Calculated properties

At the r²SCAN level, orthorhombic Fe5Be (space group Cmmm, #65) shows a cell volume V (12 atoms) of 132.7 Å³. According to MACE-MPA-0 (machine-learned potential), famatinite Cu3SbS4 (space group I-42m, #121) has a volume of the conventional unit cell of 319.0 Å³, a number of atoms in the cell of 16 and a volume per atom of 19.94 Å³. At the GGA-PBEsol level, orthorhombic FeB2 (space group Pnma, #62) shows a unit cell volume (Z = 4) of 84.36 Å³ and a volume per atom of 7.030 Å³. According to GGA-PBEsol, tetragonal Ti3W2Al (space group P4/mmm, #123) has a unit-cell volume of 94.30 Å³, a number of atoms in the cell of 6 and a volume per atom of 15.72 Å³. At the GGA-PBEsol level, GdN (space group Fm-3m) shows a conventional cell volume of 119.4 Å³, a number of atoms in the cell of 8 and a volume per atom of 14.93 Å³. At the HSE level, Ag7Ga (space group Fmmm) shows a cell volume V of 559.0 Å³ and a number of formula units Z of 4. At the r²SCAN level, orthorhombic YNiZn (space group Pnma, #62) shows a cell volume V of 210.6 Å³ and a number of atoms in the cell of 12. At the GGA-PBE level, cubic ZrOSe (space group F-43m, #216) shows a cell volume of 214.8 Å³ and a number of formula units Z of 4. At the DFT-LDA level, trigonal CaSn2Se3 (space group P-3m1, #164) shows a cell volume of 154.2 Å³ and a number of formula units Z of 1. According to GGA-PBEsol, monoclinic Ti4Ni4GeSi3 (space group Pm, #6) has a volume of the conventional unit cell of 155.6 Å³ and a number of atoms in the cell of 12. At the DFT-LDA level, Ge3Si3N8 (space group Imm2) shows a volume of the conventional unit cell of 249.3 Å³, a number of atoms in the cell of 28 and a volume per atom of 8.904 Å³. According to SevenNet-l3i5 (machine-learned potential), cubic Cs6OTe2 (space group Fm-3m, #225) has a volume of the unit cell (36 atoms) of 1566 Å³. According to GGA-PBEsol, tetragonal Ti4Ag3AuCd8 (space group I4/mmm, #139) has a volume of the unit cell of 588.0 Å³ and a number of atoms in the cell of 32. At the GGA-PBEsol level, tetragonal TaTi5Pt2 (space group P-4m2, #115) shows a unit cell volume (Z = 1) of 125.5 Å³ and a volume per atom of 15.68 Å³. According to PET-OMat-S (machine-learned potential), tetragonal PbHg4S5 (space group I4/mmm, #139) has a volume of the conventional unit cell (Z = 2) of 456.8 Å³. At the r2SCAN+D4 level, monoclinic ordered Hf0.5Zr0.5S3 (space group Pm, #6) shows a cell volume of 167.0 Å³ and a number of atoms in the cell of 8. According to MACE-MPA-0 (machine-learned potential), monoclinic Zr2NbN3 (space group C2/m, #12) has a unit cell volume of 283.6 Å³ and a number of atoms in the cell of 24. At the r²SCAN level, orthorhombic Hf3Ni3AlGeAs (space group C2221, #20) shows a cell volume (Z = 4) of 597.2 Å³. According to mBEEF, orthorhombic CoBiTe (space group Pmn21, #31) has a volume of the unit cell of 129.3 Å³ and a number of atoms in the cell of 6. At the r²SCAN level, orthorhombic BaNi2P4 (space group Fddd, #70) shows a conventional cell volume of 973.3 Å³ and a number of atoms in the cell of 56. At the GGA-PBEsol level, monoclinic CaC2N2Se2 (space group C2/c, #15) shows a conventional cell volume of 509.4 Å³ and a number of atoms in the cell of 28. At the SCAN0 level, trigonal Sb3AlAs4 (space group P3m1, #156) (remark: doubtful: it relaxed to a cell whose proportions differ from the given one's by over 8%) shows a unit-cell volume of 267.4 Å³ and a number of atoms in the cell of 8. According to r2SCAN+U+rVV10, triclinic RbFeBr3 (space group P-1, #2) has a unit-cell volume of 320.8 Å³ and a number of atoms in the cell of 10. At the r2SCAN+rVV10 level, GaSnNO4 (space group Pc) shows a cell volume V of 864.5 Å³ and a number of atoms in the cell of 70. According to MS-B86bl, YAu2Ga2 (space group I4/mmm) has a cell volume V of 196.6 Å³ and a number of formula units Z of 2. According to r²SCAN, In17Al6O33(BO3) (space group P1) has a unit cell volume of 702.6 Å³ and a number of formula units Z of 1. According to r²SCAN, CaGeO3 perovskite (space group Pnma, #62) has a cell volume of 208.0 Å³, a number of atoms in the cell of 20 and a volume per atom of 10.40 Å³. At the r²SCAN level, tetragonal MgCdSn2P4 (space group I-4, #82) shows a unit cell volume (16 atoms) of 404.0 Å³ and a volume per atom of 25.25 Å³. At the GGA-PBEsol level, hexagonal AgNiS2 (space group P63/mmc, #194) shows a unit-cell volume (Z = 2) of 135.0 Å³. According to r2SCAN+U+rVV10, monoclinic Ti7Br16 (space group P21/c, #14) has a unit cell volume (46 atoms) of 1259 Å³. At the r2SCAN+D3(BJ) level, monoclinic KNaYScTe4 (space group P2/m, #10) shows a unit cell volume of 255.2 Å³, a number of formula units Z of 1 and a volume per atom of 31.91 Å³. At the Stillinger-Weber (force field) level, rhombohedral ZnCd3TeSe3 (space group R3m, #160) shows a volume of the conventional unit cell (hexagonal axes, 24 atoms) of 668.9 Å³.